HSE06 predicts that MgCdSeS (P3m1) has an electronic permittivity of 4.76, a refractive index of 2.18, a birefringence of 0.006, a reflectance below the gap of 0.138 and an electronic polarisability of 13.5 Å³ per formula unit.
r2SCAN gives GaMg2SbN4 (No. 31) an electronic permittivity of 5.14, an ionic permittivity of 3.97, a refractive index of 2.27, a birefringence of 0.136, a reflectance below the gap of 0.151 and an electronic polarisability of 14.2 Å³ per formula unit.
r2SCAN and r2SCAN+rVV10 predicts that Au2Se3O10 (No. 36) has an electronic permittivity of 4.35, an ionic permittivity of 2.54, a refractive index of 2.09, a birefringence of 0.489, a reflectance below the gap of 0.124 and an electronic polarisability of 27.4 Å³ per formula unit.
r2SCAN predicts that monoclinic rubidium tantalate (No. 12) has an electronic permittivity of 3.47, an ionic permittivity of 12.5, a refractive index of 1.86, a birefringence of 0.153, a reflectance below the gap of 0.091 and an electronic polarisability of 8.98 Å³ per formula unit.
r2SCAN and HSE06 gives Y4MnS7 (Cm) an electronic permittivity of 6.26, an ionic permittivity of 23.4, a refractive index of 2.50, a birefringence of 0.077, a reflectance below the gap of 0.184 and an electronic polarisability of 40.2 Å³ per formula unit.
r2SCAN gives Zr3SeS5 (No. 62) an electronic permittivity of 8.83.
HSE06 predicts that Ti4CdCu3O12 (No. 204) (at the r²SCAN equilibrium geometry) (remark: on the structure from r²SCAN) has an electronic permittivity of 6.01.
r2SCAN gives Cd5OS4 (No. 36) an electronic permittivity of 5.60.